First-principles data

At the r²SCAN level, hexagonal BaZnSn (P63/mmc) shows a conventional cell volume of 190.3 Å³ and a number of formula units Z of 2.
At the r²SCAN level, orthorhombic Sr2BiPO6 (Cmc21) shows a unit cell volume (40 atoms) of 636.8 Å³.
At the PET-OMAD-S (machine-learned potential) level, orthorhombic Sc8AlInBi2N4 (Imm2) shows a unit cell volume (32 atoms) of 535.9 Å³ and a volume per atom of 16.75 Å³.
At the r2SCAN+U level, K2Be3Mn2F12 (P213) shows a volume of the conventional unit cell (Z = 4) of 1037 Å³.
At the GGA-PBE level, alpha-Hg3S2Cl2 shows a unit cell volume of 779.5 Å³, a number of formula units Z of 4 and a volume per atom of 27.84 Å³.
According to GGA-PBEsol, BiAgO2 (R-3m) has a unit-cell volume (hexagonal axes) of 217.7 Å³ and a number of formula units Z of 3.
At the GGA-PBE level, orthorhombic CsNbO3 (Amm2) shows a unit cell volume of 193.1 Å³, a number of atoms in the cell of 10 and a volume per atom of 19.31 Å³.
According to GGA-PBEsol, tetragonal Cs2BrI (P4/mmm) has a cell volume (4 atoms) of 168.2 Å³.
At the r2SCAN+rVV10 level, monoclinic Sn3Sc6Te11Se (Cm) shows a cell volume V of 1281 Å³ and a number of atoms in the cell of 42.
At the SG4 level, AlZr3 (P63/mmc) shows a volume of the unit cell (8 atoms) of 163.8 Å³ and a volume per atom of 20.48 Å³.
At the r2SCAN+D4 level, tetragonal NbOCl3 (P-421m) shows a volume of the conventional unit cell (Z = 4) of 470.0 Å³.
According to r²SCAN, orthorhombic GdCu2 (Imma) has a unit cell volume of 215.3 Å³ and a number of formula units Z of 4.
According to r2SCAN+rVV10, 1T-TiSe2 (P-3m1) has a conventional cell volume (3 atoms) of 66.08 Å³.
According to r2SCAN+rVV10, monoclinic CrNi5 (C2/m) has a unit-cell volume (Z = 2) of 128.0 Å³.
At the MACE-MPA-0 (machine-learned potential) level, K2TaNbO6 (P-31c) shows a volume of the conventional unit cell (20 atoms) of 319.4 Å³ and a volume per atom of 15.97 Å³.
At the r²SCAN level, rhombohedral RuNi3Rh3Al (R3m) shows a cell volume V (hexagonal axes) of 300.3 Å³ and a number of formula units Z of 3.